Compound & Space group & Theory & Result \\
\hline
SrPt2Zn2 & I4/mmm & r2SCAN & shortest Pt–Zn bond length 2.53 Å; shortest Sr–Zn bond length 3.21 Å \\
monoclinic CH3Cl3Te & P2_1/c & r2SCAN+rVV10 & shortest C–H bond length 1.09 Å; shortest C–Te bond length 2.12 Å; shortest Te–Cl bond length 2.38 Å \\
CaLa4Cu6S10 & P-1 & r2SCAN & shortest Cu–S bond length 2.27 Å; shortest Ca–S bond length 2.73 Å; shortest La–S bond length 2.89 Å \\
orthorhombic KCuSc2S4 & Cmcm & r2SCAN & shortest Cu–S bond length 2.27 Å; shortest Sc–S bond length 2.57 Å; shortest K–S bond length 3.00 Å \\
monoclinic NiPO4 & P2_1/c & r2SCAN+U & shortest P–O bond length 1.54 Å; shortest Ni–O bond length 1.83 Å \\
TiCoGa & R3m & r2SCAN & nearest-neighbour spacing d(Co–Co) 2.36 Å; shortest Ti–Co bond length 2.39 Å; shortest Co–Ga bond length 2.42 Å \\
tetragonal Ni2RhGa & I-4m2 & r2SCAN & shortest Ni–Ga bond length 2.54 Å; nearest-neighbour spacing d(Ni–Ni) 2.54 Å; shortest Ni–Rh bond length 2.54 Å \\
orthorhombic LaCuAl & Pnma & r2SCAN & shortest Cu–Al bond length 2.51 Å; shortest La–Cu bond length 3.00 Å \\
triclinic PbIrF7 & P-1 & r2SCAN+rVV10 & shortest Ir–F bond length 1.85 Å; shortest Pb–F bond length 2.30 Å \\
monoclinic K3Cu2RhF9 & C2/m & r2SCAN+U & shortest Cu–F bond length 1.95 Å; shortest Rh–F bond length 2.00 Å; shortest K–F bond length 2.79 Å \\
orthorhombic NaPtRhO4 & Imma & r2SCAN & shortest Pt–O bond length 2.04 Å; shortest Rh–O bond length 2.05 Å; shortest Na–O bond length 2.21 Å \\
monoclinic Na2CeSbSe4 & P2/m & r2SCAN+rVV10 & shortest Sb–Se bond length 2.89 Å; shortest Ce–Se bond length 2.96 Å; shortest Na–Se bond length 2.99 Å \\
monoclinic ScZrCoSi2 & C2/m & r2SCAN & shortest Co–Si bond length 2.25 Å; shortest Sc–Si bond length 2.70 Å; shortest Zr–Si bond length 2.74 Å \\
tetragonal CrFeNi & I4mm & r2SCAN & shortest Cr–Fe bond length 2.50 Å; shortest Cr–Ni bond length 2.50 Å \\
rhombohedral Gd6BCl12 & R-3 & r2SCAN+rVV10 & shortest Gd–B bond length 2.63 Å; shortest Gd–Cl bond length 2.66 Å \\
orthorhombic CsLi2Cl2F & Cmcm & r2SCAN+rVV10 & shortest Li–F bond length 1.88 Å; shortest Li–Cl bond length 2.32 Å; shortest Cs–Cl bond length 3.45 Å \\
rhombohedral Na3Sr3TcO8 & R-3m & r2SCAN & shortest Tc–O bond length 1.89 Å; shortest Sr–O bond length 2.41 Å; shortest Na–O bond length 2.47 Å \\
monoclinic KTlPbSe2 & C2/m & r2SCAN+rVV10 & shortest Pb–Se bond length 2.79 Å; shortest Tl–Se bond length 2.88 Å; shortest K–Se bond length 3.28 Å \\
tetragonal Nb2Ru5GeB2 & P4/mbm & r2SCAN & shortest Ru–B bond length 2.17 Å; shortest Ru–Ge bond length 2.56 Å; shortest Nb–B bond length 2.62 Å \\
tetragonal K2NiWO2(PO4)2 & P4_12_12 & r2SCAN+U & shortest P–O bond length 1.51 Å; shortest W–O bond length 1.77 Å; shortest Ni–O bond length 2.03 Å; shortest K–O bond length 2.64 Å \\
PdAs4 & P21/c & r2SCAN & nearest-neighbour spacing d(As–As) 2.46 Å; shortest Pd–As bond length 2.55 Å \\
FrAsCl6 & C2/c & r2SCAN+rVV10 & shortest As–Cl bond length 2.26 Å; shortest Fr–Cl bond length 3.58 Å \\
monoclinic Rb2Mo(O2)4 & P2_1/c & r2SCAN & nearest-neighbour spacing d(O–O) 1.46 Å; shortest Mo–O bond length 1.95 Å; shortest Rb–O bond length 2.84 Å \\
Ta6Nb5Al & Immm & r2SCAN & nearest-neighbour spacing d(Nb–Nb) 2.81 Å; shortest Ta–Nb bond length 2.83 Å; shortest Ta–Al bond length 2.84 Å \\
tetragonal Hg2SiS4 & I-42m & r2SCAN+rVV10 & shortest Si–S bond length 2.13 Å; shortest Hg–S bond length 2.55 Å \\
orthorhombic Ca3Pd3Al & Cmcm & r2SCAN & shortest Pd–Al bond length 2.51 Å; nearest-neighbour spacing d(Pd–Pd) 2.76 Å; shortest Ca–Pd bond length 3.00 Å \\
CrB-type CaSi & - & r2SCAN & nearest-neighbour spacing d(Si–Si) 2.44 Å; shortest Ca–Si bond length 3.09 Å \\
orthorhombic La2Pa2Se7 & Imm2 & r2SCAN+rVV10 & shortest Pa–Se bond length 2.83 Å; shortest La–Se bond length 2.92 Å \\
orthorhombic ZrMnGe2 & Pbam & r2SCAN & nearest-neighbour spacing d(Ge–Ge) 2.48 Å; shortest Mn–Ge bond length 2.48 Å; shortest Zr–Ge bond length 2.76 Å \\
orthorhombic KNa4I5 & Immm & r2SCAN+rVV10 & shortest Na–I bond length 3.17 Å; shortest K–I bond length 3.29 Å \\
rhombohedral SrSn3 & R-3m & r2SCAN & nearest-neighbour spacing d(Sn–Sn) 3.01 Å; shortest Sr–Sn bond length 3.47 Å \\
orthorhombic ZrCuSi & Pnma & r2SCAN & shortest Cu–Si bond length 2.36 Å; shortest Zr–Si bond length 2.78 Å \\